Computed values

At the HSE06 level, monoclinic lanthanum lutetium oxide (P2$_{1}$/m, monoclinic) shows a unit-cell volume (10 atoms) of 145.2 Å³.
According to PET-OMAD-S (machine-learned potential), BaAl2Si2 (Pnma) has a unit cell volume (Z = 4) of 456.4 Å³ and a volume per atom of 22.82 Å³.
According to PBEsol, orthorhombic Ag$_{6}$AlSb (Pmm2, orthorhombic) has a conventional cell volume of 139.6 Å³, a number of atoms in the cell of 8 and a volume per atom of 17.45 Å³.
According to r²SCAN, CdAu4Ge2S7 (Cc) has a unit cell volume of 1296 Å³ and a number of formula units Z of 4.
According to AM05, tetragonal platinum monoboride (P4/nmm, tetragonal) has a unit cell volume of 45.07 Å³ and a number of atoms in the cell of 4.
According to r2SCAN+U, monoclinic Na$_{3}$PuCl$_{8}$ (P2, monoclinic) has a volume of the conventional unit cell (12 atoms) of 359.4 Å³.
According to WC, zincblende gallium(III) nitride (F$\bar{4}$3m, cubic) has a unit cell volume (Z = 4) of 94.68 Å³.
According to r²SCAN, monoclinic YGaGe (Cc, monoclinic) has a unit cell volume (Z = 4) of 248.9 Å³.
At the r²SCAN level, cubic Fe$_{8}$Co$_{3}$Pd$_{5}$ (Pm$\bar{3}$m, cubic) shows a unit cell volume (16 atoms) of 210.2 Å³.
At the PET-OMat-S (machine-learned potential) level, V3Te (Pm-3n) shows a unit cell volume (8 atoms) of 118.2 Å³ and a volume per atom of 14.78 Å³.
According to r²SCAN, monoclinic In$_{3}$PAsSb (Pm, monoclinic) has a unit cell volume (12 atoms) of 355.9 Å³ and a volume per atom of 29.66 Å³.
At the GFN1-xTB (tight binding) level, monoclinic bismuth(III) selenide (Cm, monoclinic) shows a cell volume (Z = 2) of 258.4 Å³ and a volume per atom of 25.84 Å³.
At the SCAN+rVV10 level, tetragonal Zr$_{6}$Ti$_{4}$CuAg (I4/mmm, tetragonal) shows a unit cell volume (Z = 2) of 468.6 Å³.
At the HSE06 level, tetragonal barium thioaluminate (I$\bar{4}$, tetragonal) shows a unit cell volume (Z = 2) of 371.1 Å³ and a volume per atom of 26.51 Å³.
At the PBE+D3(BJ) level, W3SnS3Se5 (P3m1) shows a unit cell volume (12 atoms) of 240.5 Å³.
According to r²SCAN, trigonal InZr$_{3}$S$_{6}$ (P$\bar{3}$1m, trigonal) has a cell volume V of 270.2 Å³ and a number of formula units Z of 1.